Computed values

| Formula | Symmetry | Functional | Remark | Result |
|---|---|---|---|---|
| cesium gadolinium oxide CsGdO2 | #194 | r2SCAN | - | cell volume (8 atoms) 153.0 Å³ |
| Fe3Ni3Si2 | R3m | r2SCAN | - | unit cell volume (hexagonal axes, 24 atoms) 265.7 Å³ |
| Tb-Ni-Cd compound Tb3Ni4Cd2 | #160 | r2SCAN | - | conventional cell volume (hexagonal axes) 507.1 Å³; number of atoms in the cell 27 |
| A15 Cr3Pt | - | SCAN | - | cell volume V 96.84 Å³; number of atoms in the cell 8 |
| Li2ZrN2 | R-3m | r2SCAN | - | volume of the conventional unit cell (hexagonal axes) 157.7 Å³; number of formula units Z 3 |
| indium telluride InTe | #225 | LAK | - | volume of the conventional unit cell (Z = 4) 261.0 Å³ |
| Ta-Re-Ga compound TaRe2Ga | #123 | PBEsol | - | unit cell volume (4 atoms) 60.23 Å³ |
| tin platinum sulfide SnPt3S8 | #164 | PET-OMat-S+D3(BJ) (machine-learned potential) | - | volume of the unit cell (Z = 1) 223.7 Å³ |
| lithium titanium sulfide LiTi2S4 | #12 | r2SCAN | - | cell volume 253.1 Å³; number of atoms in the cell 14 |
| lanthanum indium oxide LaInO | #129 | r²SCAN+rVV10 | - | volume of the unit cell 146.7 Å³; number of formula units Z 2 |
| LiVOsPb | F-43m | HSE06 | - | volume of the unit cell 244.8 Å³; number of formula units Z 4; volume per atom 15.30 Å³ |
| rubidium sodium tantalum selenide RbNa2TaSe4 | #121 | PET-OMat-S (machine-learned potential) | - | conventional cell volume 529.3 Å³; number of atoms in the cell 16; volume per atom 33.08 Å³ |
| Mo | #225 | PBEsol | - | unit cell volume 62.09 Å³; number of atoms in the cell 4 |
| Sb4Se7Si | #164 | rVV10 | - | unit-cell volume (Z = 1) 324.5 Å³; volume per atom 27.04 Å³ |
| RbTcH2Cl8 | P-1 | r²SCAN+rVV10 | - | unit cell volume (Z = 1) 297.4 Å³ |
| Cr-Ir compound Cr3Ir | #223 | PBE+D3 | - | volume of the conventional unit cell 98.72 Å³; number of atoms in the cell 8; volume per atom 12.34 Å³ |
| nickel gallium germanide Ni4Ga3Ge4 | #166 | LDA | - | unit cell volume (hexagonal axes, 33 atoms) 459.4 Å³; volume per atom 13.92 Å³ |
| GeMnS2 | #12 | MACE-MPA-0 (machine-learned potential) | - | unit-cell volume (Z = 2) 151.8 Å³ |
| cesium magnesium hafnium oxide Cs2MgHfO4 | #82 | r2SCAN | - | volume of the unit cell 324.5 Å³; number of atoms in the cell 16 |
| cesium potassium selenide CsKSe2 | #26 | r²SCAN+rVV10 | - | unit cell volume (8 atoms) 270.9 Å³ |
| V-Ag compound V3Ag | #223 | MACE-MPA-0 (machine-learned potential) | - | volume of the conventional unit cell (8 atoms) 116.6 Å³ |
| Ga2PSb | #115 | PBE+D4 | - | conventional cell volume 96.74 Å³; number of formula units Z 1 |
| manganese nickel germanide Mn5Ni8Ge3 | #221 | r2SCAN | - | cell volume (Z = 1) 194.4 Å³; volume per atom 12.15 Å³ |
| Br2CuO2Sr2 | #139 | r²SCAN0 | - | conventional cell volume 281.8 Å³; number of formula units Z 2 |
| Al7Bi3P2Sb2 | #160 | r²SCAN+rVV10 | - | cell volume V (hexagonal axes) 1164 Å³; number of atoms in the cell 42 |
| Pd-Pt-Al compound Pd2PtAl | #123 | HSE06 | - | unit cell volume (4 atoms) 57.97 Å³ |
| cesium zinc gallium fluoride CsZnGaF6 | #149 | r²SCAN+SOC | - | cell volume 157.9 Å³; number of formula units Z 1; volume per atom 17.55 Å³ |
| O4PV | #31 | r²SCAN+rVV10 | - | cell volume 122.5 Å³; number of atoms in the cell 12; volume per atom 10.21 Å³ |
| calcium zinc aluminum germanide CaZn4Al2Ge2 | #123 | r2SCAN | - | cell volume (Z = 1) 156.7 Å³ |
| Ba-Pd-Cu compound BaPd2Cu3 | #191 | r²SCAN+SOC | - | unit cell volume 105.9 Å³; number of formula units Z 1; volume per atom 17.66 Å³ |
| monoclinic GeP | #12 | revPBE | it relaxed far from the starting structure | unit cell volume (Z = 12) 805.7 Å³ |
| aluminum niobium molybdenum oxide AlNbMoO6 | #65 | r²SCAN+rVV10 | - | cell volume V 377.3 Å³; number of formula units Z 4; volume per atom 10.48 Å³ |